DFT results

crystal; space group; theory; result
Sc2Si3; Imm2; PBEsol; volume of the unit cell (Z = 2) 175.3 Å³
SiO2; R32; HSE06; "unit cell volume (hexagonal axes) 432.7 Å³; number of formula units Z 9"
In3PAs2; Imm2; PET-MAD-S 1.6 (machine-learned potential); "unit cell volume (12 atoms) 329.9 Å³; volume per atom 27.49 Å³"
Cu5Ge3; P6_3/mcm; r2SCAN+rVV10; unit cell volume (16 atoms) 221.6 Å³
NiSiO3; C2/c; HSE06; "cell volume V 431.8 Å³; number of formula units Z 8"
Pd4Co5; I4/mmm; PBEsol; "unit-cell volume 223.5 Å³; number of formula units Z 2"
MoW2VSi8; Pmmm; PET-OMat-S (machine-learned potential); "unit-cell volume 161.4 Å³; number of atoms in the cell 12"
Al4N3Sb; Cm; r2SCAN+D3(BJ); unit cell volume (Z = 2) 233.6 Å³